DFT results

Compound, Space group, Theory, m_e* [mₑ]
C11H10Cl2CuIN2S2, P-1, r²SCAN+rVV10, 39.00
In5Se5Cl, P21/m, r²SCAN+rVV10, 0.46
LiPRb₂S₄, #2, r²SCAN+rVV10, 1.50
Cl₈Li₂NpSc, #10, r²SCAN+rVV10, 1.80